According to HISS, UFeSi [Pnma] has a density of states within about 0.4 eV of the Fermi energy of 0.183 states/eV per atom.

According to r²SCAN+U, Ba7Ca2Mn3Cr2O20 [C2/m] has an effective hole mass parallel to b of 4.9 m_0.

At the r²SCAN shifted to the HSE06 gap level, Sr2PtO4 [Cmce] shows a theoretical absorption edge offset above E_g of 0.51 eV, a threshold energy for direct absorption of 10 per micrometer of 2.36 eV, a direct absorption coefficient at 589 nm of 1.9 per μm and an ideal PCE at 0.5 μm absorber thickness (direct transitions only) of 14.9 %.

According to DFT (r2SCAN), Ca3LaSi8 [P-4m2] has an intensity reflection coefficient at 450 nm of 44 %, an intensity reflection coefficient at 550 nm of 47 %, an intensity reflection coefficient at 633 nm of 52 % and an intensity reflection coefficient at 650 nm of 53 %.

At the DFT (r2SCAN) level, Sc4MoAl3 [I4/mmm] shows an electrical resistivity at 300 K of 32.6 μΩ-cm.

At the r²SCANh level, ordered In0.6Ga0.4As [I-4m2] shows a theoretical direct band gap of 0.668 eV.

At the r²SCAN+U+rVV10 level, RbKMnCl6 [P312] shows an opposite-spin valence band edge below the VBM of 0.01 eV and an E_CBM(opposite spin) − E_CBM of 1.75 eV.

According to DD-RSH-CAM, an indium dopant on a cadmium site in K3Cd2SbO6 [C2/m] (remark: further charges may be stable) has an E(0/+) - E_VBM of 4.86 eV and an E_CBM - E(0/+) of 0.05 eV.

At the r²SCAN+rVV10 level, the (132) WCd7As16 surface [I222] (remark: may be polar) shows a γ_surf of 0.58 J/m2.

At the r²SCAN+U level, zincochromite (zinc chromite) shows a mean phonon frequency ⟨ω⟩ for Zn atoms of 191 cm-1, a mean phonon frequency ⟨ω⟩ for Cr atoms of 325 cm-1 and a mean phonon frequency ⟨ω⟩ for O atoms of 496 cm-1.

At the DFT-PBEsol level, Ga2Al2N3P [P3m1] (at 5 GPa) shows a theoretical energy gap of 0.00 eV.

At the DFT (r2SCAN) level, the (101) surface of SrCaMo2O8 [I-4m2] (ending in Sr over 2 O, from the bulk band edges) shows a surface EA of 1.84 eV.

According to r²SCAN+rVV10, K2MnU2Te6 [C2/m] has an average Bader volume of K of 23.0 Å³, an average Bader volume of Mn of 14.7 Å³, an average Bader volume of U of 22.8 Å³ and an average Bader volume of Te of 48.2 Å³.

At the r²SCAN+U level, the (100) AlVSbO6 surface [P4_2nm] (terminated by 3 O over AlVSb) shows an outward displacement of the outermost O atoms relative to the slab centre of 0.10 Å.

At the DFT (r2SCAN) level, Sc6IrO12 [R-3] shows a vibrational free energy at 50 K of 69 meV/atom, a vibrational free energy at 100 K of 68 meV/atom, a vibrational free energy at 200 K of 61 meV/atom, a vibrational free energy at 298 K of 47 meV/atom, a vibrational free energy at 600 K of -31 meV/atom and a vibrational free energy at 1000 K of -191 meV/atom.

According to r²SCAN+U, lanthanum titanium trioxide (LaTiO3) [R-3c] has a Néel point of 61 K, a mean-field critical temperature of 82 K, a Weiss temperature of -85 K, a magnon bandwidth of 47 meV and a maximum magnon velocity v_max of 17 km/s. Measurements on LaTiO3 (phase not stated) find a Néel temperature of 146 K (G-type).

According to r²SCAN+rVV10, CuNCO [Cm] (+1.2% uniaxial strain along [010]) has a m_e* of 1.33 m_0.

At the DFT (r2SCAN) level, CuPtGaO4 [Imma] (at 300 K) shows a median MFP of heat-carrying phonons of 55 nm, a median heat-carrier speed of 2.6 km/s and a median relaxation time τ of the heat carriers of 17 ps.

At the r²SCAN with HSE06 band edges level, B on O's site in α-Al2O3 [R-3c] (in the growth that favours it most) (remark: further charges may be stable) shows a formation energy in the -3 charge state with the Fermi level at the valence band maximum of 25.49 eV.

At the hybrid DFT (HSE06) level, an osmium dopant on a silicon site in a-SiNO (atomic ratio Si:N:O = 36.4:18.2:45.5) (mean over sites) (remark: this method failed its lab check in oxides; a learned potential made the glass; HSE06 spreads holes too much in silica) shows an effective on-site correlation energy U at charge +1 of 1.85 eV, an effective on-site correlation energy U at charge 0 of 1.53 eV and an effective on-site correlation energy U at charge -1 of 1.30 eV.

At the r²SCAN+U level, Li2MnBr4 [Cmmm] shows a shortest Mn–Br distance of 2.70 Å and a shortest Li–Br distance of 2.75 Å.

At the DFT (r2SCAN) level, RbPd2O3 [R-3m] (at 600 K) shows a κ_L of 3.2 W/m·K, a κ_L (isotopically pure) of 3.3 W/m·K, a κ_lat (grain size 100 nm) of 2.8 W/m·K, a phononic thermal diffusivity of 1.5 mm²/s, a volumetric heat capacity at constant volume of 2.22 MJ/(m³ K) and a specific-heat-weighted anharmonic phonon linewidth in percent of frequency of 2.4.

According to DFT (r2SCAN), Mg3RhIn3 [P6_3/mmc] has a volume-specific absorption cross-section σ_abs/V of a small sphere in H₂O (400–700 nm) of 13 μm²/μm³ and a volume-specific absorption cross-section σ_abs/V of a small sphere in H₂O (700–1350 nm) of 3.7 μm²/μm³.

According to r²SCAN+U, K2SrV3F12 [C2/m] has an electron effective mass for density of states calculations of 10 m_0, a conduction-band effective DOS at 300 K of 8.3e+20 cm⁻³, a separation between the lowest conduction band and the next one of the same spin of 0.00 eV, an energy distance to the bottom of the conduction band of opposite spin of 1.80 eV, a m_h of 3.5 m_0 and a hole density-of-states effective mass of 3.4 m_0.

According to hybrid DFT (HSE06), Na3Li3Lu4O9 [R3m] has a formation energy from the elements of -2.69 eV atom⁻¹.

At the GAM level, germanium carbide (GeC) [R3m] shows a theoretical energy gap of 2.49 eV.

At the DFT (r2SCAN) level, Zr3Bi [I-4] shows a total DOS at the Fermi energy calculated with SOC of 0.58 per eV per atom.

At the DFT (r2SCAN) level, zinc-blende copper(I) bromide shows a convex hull distance ΔE_hull of 48 meV/atom, an E_coh per atom of 2.94 eV atom⁻¹ and a crystal density of 5.27 g/cm^3. As measured, it has a cohesive energy of 132.8 kcal/mol, or 2.879 eV per atom and a density of 5.06 g/cm³ (sphalerite).

At the DFT (r2SCAN) level, TaZn2Al [P4/mmm] (remark: without LO-TO splitting) shows a maximum zone-center phonon frequency (no LO-TO splitting) of 330 cm-1.

According to DFT (r2SCAN), K3PdIn3O8 [R-3m] has an In quadrupolar coupling constant C_Q (absolute value) of 182 MHz and a highest In NQR frequency of 30.2 MHz.

At the DFT (r2SCAN) level, YB12 [Fm-3m] shows an avg. Bader charge (Y) of 1.86 e and an avg. Bader charge (B) of -0.15 e.

At the DFT (r2SCAN) level, PrGaTeO6 [P-31c] (remark: 4f levels left out) shows a convex hull distance ΔE_hull of 0.0 meV/atom, a crystal density of 6.07 g/cm^3 and a formation energy per atom including spin-orbit coupling of -2.189 eV atom⁻¹.